Simulation summary

1. sumanene (C21H12): r2SCAN+rVV10 stiffness coefficient c11 28.6 GPa, stiffness coefficient c12 7.6 GPa, stiffness coefficient c13 5.9 GPa, stiffness coefficient c33 20.8 GPa, stiffness coefficient c44 3.3 GPa, stiffness coefficient c14 -1.8 GPa
2. NiMo2P3 in C2/m: r²SCAN stiffness coefficient c11 377 GPa, stiffness coefficient c12 127 GPa, stiffness coefficient c13 120 GPa, stiffness coefficient c22 268 GPa, stiffness coefficient c23 147 GPa, stiffness coefficient c33 374 GPa